At the PBEsol level, orthorhombic Ti6Nb3FeRu2 (Cmmm, orthorhombic) shows a unit-cell volume of 366.1 Å³ and a number of formula units Z of 2.
At the r²SCAN+rVV10 level, monoclinic magnesium thioaluminate (Pc, monoclinic) shows a unit-cell volume (Z = 2) of 305.8 Å³.
At the PET-OMat-S (machine-learned potential) level, orthorhombic Sc2Ni2Sn (Cmmm, orthorhombic) shows a conventional cell volume of 175.2 Å³ and a number of atoms in the cell of 10.
According to PBE+D3(BJ), PbSb2O6-type strontium metaantimonate has a cell volume (Z = 1) of 137.1 Å³.
At the PBEsol level, cubic Hg3PbTe4 (P-43m, cubic) shows a unit-cell volume (8 atoms) of 301.1 Å³.
According to r²SCAN+rVV10, monoclinic C7H17NO2Si (P21, monoclinic) has a conventional cell volume (56 atoms) of 474.9 Å³.
At the SevenNet-l3i5 (machine-learned potential) level, Cs2PdH4 (I4/mmm) shows a unit cell volume (Z = 2) of 371.1 Å³.
At the MACE-MPA-0 (machine-learned potential) level, rhombohedral LuNi4Ga2Al (R-3m, rhombohedral) shows a conventional cell volume (hexagonal axes) of 334.3 Å³ and a number of formula units Z of 3.
According to PBEsol, tetragonal Sr2TiHfO6 (I4/m, tetragonal) has a unit cell volume of 252.5 Å³, a number of formula units Z of 2 and a volume per atom of 12.62 Å³.
At the r2SCAN level, monoclinic Ba2La2Cu2Se3S3 (Pm, monoclinic) shows a unit cell volume of 335.1 Å³, a number of atoms in the cell of 12 and a volume per atom of 27.93 Å³.
According to PBEsol, tetragonal BeAg2PbS4 (I-42m, tetragonal) has a volume of the unit cell (Z = 2) of 339.9 Å³ and a volume per atom of 21.25 Å³.
According to r²SCAN+rVV10, monoclinic TlAgCdSe2 (P2/m, monoclinic) has a unit cell volume of 264.0 Å³, a number of atoms in the cell of 10 and a volume per atom of 26.40 Å³.
According to MS2, rutile magnesium difluoride (P42/mnm, tetragonal) has a unit cell volume (6 atoms) of 64.98 Å³.
According to r²SCAN+rVV10, orthorhombic BaCu2Te2 (Pnma, orthorhombic) has a cell volume V of 509.2 Å³ and a number of atoms in the cell of 20.
At the r2SCAN level, monoclinic Ti4GeSi3 (P21/m, monoclinic) shows a volume of the conventional unit cell of 240.5 Å³ and a number of atoms in the cell of 16.
According to r²SCAN0, monoclinic dilithium metasilicate (Cc, monoclinic) has a unit cell volume of 230.4 Å³ and a number of formula units Z of 4.
According to BEEF-vdW, tetragonal La5AgSe8 (I-4, tetragonal) has a unit cell volume (Z = 2) of 763.7 Å³.
At the PBEsol level, SnSi7 (P-43m) shows a cell volume of 172.8 Å³ and a number of formula units Z of 1.
At the HSE06 level, monoclinic Sn3SiGe4 (Cm, monoclinic) shows a unit-cell volume of 431.6 Å³ and a number of formula units Z of 2.
According to MACE-MPA-0 (machine-learned potential), ScBa2TaO6 (Pmm2) has a cell volume of 145.4 Å³ and a number of formula units Z of 1.
According to PBEsol, Ti3C2Si MAX phase has a unit-cell volume (12 atoms) of 140.9 Å³.
At the vdW-DF-cx level, delafossite CuYO2 (R-3m, rhombohedral) shows a unit cell volume (hexagonal axes, Z = 3) of 182.4 Å³.
According to r²SCAN+rVV10+SOC, Be2Ge2P3Sb (C2) has a unit cell volume (16 atoms) of 305.0 Å³.
According to Stillinger-Weber (force field), trigonal Hg2ZnTe3 (P3m1, trigonal) has a cell volume of 190.6 Å³ and a number of atoms in the cell of 6.
According to PET-OMat-S (machine-learned potential), cubic InAl3As4 (P-43m, cubic) has a unit cell volume of 199.2 Å³ and a number of formula units Z of 1.
According to PBEsol, trigonal TiCuAl3 (P3m1, trigonal) has a cell volume V (5 atoms) of 81.47 Å³ and a volume per atom of 16.29 Å³.
According to r²SCAN+U, Cu(NO3)2 (I41/a) has a cell volume of 1222 Å³ and a number of atoms in the cell of 72.
At the LDA level, monoclinic TaNO (C2/m, monoclinic) shows a unit cell volume (24 atoms) of 314.7 Å³.
At the MACE-MPA-0+D3(BJ) (machine-learned potential) level, tetragonal YLuSc2O6 (I-42m, tetragonal) shows a volume of the conventional unit cell of 243.9 Å³ and a number of atoms in the cell of 20.
According to LDA, rhombohedral Sr2IrGe (R3m, rhombohedral) has a unit cell volume (hexagonal axes) of 365.1 Å³, a number of atoms in the cell of 12 and a volume per atom of 30.43 Å³.
According to HSE06, tetragonal CuZn2BS4 (I-4, tetragonal) has a unit cell volume (Z = 2) of 271.0 Å³.
At the r2SCAN level, trigonal W2Mo2CrN5 (P3m1, trigonal) shows a unit-cell volume of 98.12 Å³, a number of atoms in the cell of 10 and a volume per atom of 9.812 Å³.